Within HSE06, Ag2BeSnS4 [I-42m] is found to have a K_HSE06 of 64 GPa, a shear modulus calculated with the HSE06 hybrid functional of 24 GPa and a modulus of elasticity (HSE06) of 64 GPa.